| Crystal | Symmetry | Theory | Result |
|---|---|---|---|
| CsRbTe3 | Cmc21 | MS2 | volume of the conventional unit cell (Z = 4) 869.5 Å³ |
| Ba2RuMgN | P4/mmm | r2SCAN+SOC | volume of the conventional unit cell (Z = 1) 132.3 Å³ |
| W4AlGeC2 | P-6m2 | HSEsol | volume of the conventional unit cell 103.9 Å³; number of formula units Z 1; volume per atom 12.99 Å³ |
| Na4In4As3P | P1 | PET-OMAD-S (machine-learned potential) | volume of the conventional unit cell 313.6 Å³; number of formula units Z 1 |